{"formula": "NaN2O8", "sg": "P-1", "xc": "r2SCAN+rVV10", "volume [Å³/atom]": 12.3}